Calculated properties

NaScTe2 (R-3m) by PBEsol, with HSE06's band energies (remark: not converged) -> momentum relaxation time τ_m for holes 20 fs, c-axis hole mobility (tetragonal, trigonal or hexagonal crystal) 26 cm² V⁻¹ s⁻¹, μ_p along the axis of maximum hole mobility, from full matrix elements 160 cm² V⁻¹ s⁻¹, hole weighted mobility μ_w (mobility × DOS mass^(3/2)) 36 cm² V⁻¹ s⁻¹, μ_p in the basal plane of a uniaxial (tetragonal, trigonal or hexagonal) crystal 160 cm² V⁻¹ s⁻¹, ambipolar charge-carrier mobility (μ_amb) 70.6 cm² V⁻¹ s⁻¹